Calculated properties

- MoOF2 (Immm): r²SCAN+U+rVV10 total spin moment 0.00 μB per formula unit
- Hg7 Mg8 Ti1 (#160): DFT-r2SCAN (remark: the magnetic order is undecided) total magnetic moment per formula unit 0.00 μB
- As4 Ca3 Cu2 Fe2 (#13): DFT-r2SCAN magnetic moment 0.00 μB per formula unit
- Gd3 Si5 (#189): DFT-PBE total spin moment 0.00 μB/formula unit
- Ra2P2O7 (Pnma): DFT-r2SCAN magnetic moment 0.00 μB per formula unit
- CePt2 (Fd-3m): r²SCAN+D3 net moment 1.00 μB/formula unit
- Br8 Ce1 Pb2 Tl1 (#10): r²SCAN+U total magnetic moment 1.00 μB per formula unit
- FePtRhGe (F-43m): DFT-r2SCAN (remark: another spin order may be lower) total magnetic moment 3.35 μB per formula unit
- O2 Zr1 (#137): DFT-PBE net moment per formula unit 0.00 μB
- F7 Fr1 Gd2 (#65): DFT-r2SCAN magnetic moment 0.00 μB per formula unit
- Cu1 Ga1 H1 Li1 Sc2 (#129): DFT-r2SCAN magnetic moment 0.00 μB per formula unit
- Be3 S5 Si1 (#186): DFT-r2SCAN total spin moment 0.00 μB/formula unit
- Ba2 Hf1 Nb2 O10 Rb2 (#63): DFT-r2SCAN magnetic moment per formula unit 0.00 μB
- ZnIn2Mo3N6 (R3m): r²SCAN+rVV10 net moment per formula unit 0.00 μB
- K2 O25 Ti12 (#1): DFT-HSE06 magnetic moment per formula unit 0.00 μB
- LiMnO2 (Pmmn): DFT-PBEsol total spin moment 0.00 μB/formula unit
- InMo3Se3 (P63/m): DFT-r2SCAN total magnetic moment per formula unit 0.00 μB
- L12 PtNi3: PBEsol+SOC net magnetic moment 2.19 μB/formula unit
- TiAu5 (Cmmm): DFT (LDA) net moment 0.36 μB/formula unit
- Mo2 O8 W1 Zn2 (#36): DFT-r2SCAN magnetic moment 0.00 μB per formula unit
- CaMg2Sb2 (P-3m1): DFT-HSE06 magnetic moment 0.00 μB/formula unit
- Be2 La1 N2 (#140): r²SCAN+rVV10 total magnetic moment 0.00 μB per formula unit
- Al2 Co1 Hf1 (#63): DFT-r2SCAN magnetic moment 0.00 μB/formula unit
- Al2 Co2 S5 (#164): r²SCAN+rVV10 net moment 0.00 μB/formula unit
- Bi1 Se2 Tl1 (#166): r²SCAN+rVV10 total spin moment per formula unit 0.00 μB
- Sb4 Sm2 Zn1 (#115): r²SCAN+rVV10 (remark: 4f moments left out) total magnetic moment 0.00 μB/formula unit
- Ba5 Rh5 Sn1 (#187): DFT-r2SCAN total magnetic moment 2.87 μB per formula unit
- Co1 Cu15 (#187): DFT-PBEsol (remark: doubtful; another spin order may be lower) total magnetic moment per formula unit 0.95 μB
- Hg5 S1 Te4 (#156): r²SCAN+rVV10 total magnetic moment 0.00 μB/formula unit
- Pd5Ni (C2/m): DFT (LDA) total spin moment per formula unit 2.39 μB
- pyrochlore-type WO3: r²SCAN+U net moment per formula unit 0.00 μB
- Bi2 Cl12 Cs4 Cu1 (#12): r²SCAN+U+rVV10 total spin moment per formula unit 0.00 μB